## Mg$_{2}$AsI$_{3}$Br$_{4}$ (P-3)
HSE06 results
calculated direct gap E$_{g}$^dir: 3.36 eV
calculated band gap with SOC: 3.09 eV
theoretical density: 3.52 g cm⁻³
energy relative to competing phases: 1 meV atom⁻¹

## Rh$_{13}$Mn$_{3}$Er$_{4}$B$_{4}$ (Amm2)
r2SCAN results
theoretical density: 10.26 g cm⁻³
energy relative to competing phases: 162 meV atom⁻¹
total density of states (TDOS) at E$_{F}$: 0.67 per eV per atom

## Cr$_{2}$YNa$_{3}$S$_{6}$ (C2/m)
r2SCAN results
electron DOS mass m$_{de}$: 8.8 m_e
effective density of states in the conduction band at 300 K: 6.6e+20 cm⁻³
energy offset of the next same-spin conduction band: 0.03 eV
valence-band hole effective mass: 8.6 m_e
m$_{dh}$*: 11 m_e
N$_{V}$ (300 K): 8.9e+20 cm⁻³

## Pd6Ge2S (P-62m)
r2SCAN results
average interband dielectric loss factor ε″ over the 800–2500 nm band: 38

## ZnMg$_{3}$SeS$_{2}$Te (Fmm2)
r2SCAN results
formation energy: -1.3 eV per atom

## TeAsCl (P6$_{3}$mc), -1.2% uniaxial strain along [1-100]
r2SCAN+D3(BJ) results
E$_{strain}$: 0.825 meV atom⁻¹
uniaxial stress (tension positive): -0.823 GPa

## CsIr(PO4)2 (R-3)
HSE06 results
maximum absolute local magnetic moment on Ir (atomic-sphere integration): 0.87 μ_B

## AgSc$_{2}$Si$_{3}$ (Fmmm)
r2SCAN results
remark: metallic, and in good metals electrons carry most of the heat
bulk-to-shear modulus ratio: 1.98
P-wave velocity V$_{P}$: 6.25 km s⁻¹
transverse acoustic velocity: 3.43 km s⁻¹
mean acoustic wave velocity: 3.83 km s⁻¹
Debye characteristic temperature: 438 K
lower limit of lattice thermal conductivity: 1.1 W m-1 K-1

## PtNiAl3 (P3m1), Co substituting for Pt (site 2 of 3), 1 in 12
r2SCAN results
lattice parameter a: 4.100 Å
c lattice constant: 15.13 Å
doped-site bond distance d$_{avg}$, averaged over the 11 nearest neighbours: 2.593 Å
atomic volume change ΔΩ/Ω$_{0}$: -0.773 %

## zinc-blende CdS (F-43m), Co on Cd's site, in the growth that favours it most
r2SCAN with HSE06 band edges results
E$_{f}$(q = +1, E$_{F}$ = E$_{VBM}$): -0.05 eV
E$_{f}$(q = 0, E$_{F}$ = E$_{VBM}$): 0.20 eV
E$_{f}$(q = -1, E$_{F}$ = E$_{VBM}$): 2.79 eV

## monoclinic Nb$_{6}$C$_{5}$ (11-1)/half-Heusler LiAlGe (110) stack
r2SCAN+rVV10 results
minimum distance across the interface d$_{min}$: 2.08 Å
interface dipole potential step ΔV: -0.195 eV

## CaIr2GaP (P4/nmm)
r2SCAN results
rigidity modulus: 57.9 GPa
Young's modulus (Y): 155 GPa
Poisson ratio: 0.34
theoretical density: 10.4 g cm⁻³
bulk modulus B: 164 GPa
universal anisotropy factor A$_{U}$: 0.64

## Hf2TiCrN4 (I-4m2), (100) surface, 8.8 Å film
HSE03 results
net magnetization: 0.4 μB/atom

## PuPdRbTe$_{3}$ (P2$_{1}$/m)
r2SCAN+rVV10 results
magnitude of the Pu spin magnetic moment with spin-orbit coupling: 4.44 μ_B

## PbAg$_{2}$K$_{3}$F$_{9}$ (P-3m1)
HSE06 results
calculated band gap: 0.0 eV

## BiTl$_{3}$O$_{3}$ (P-1)
r2SCAN+rVV10 results
net magnetization: 0.0 μB/atom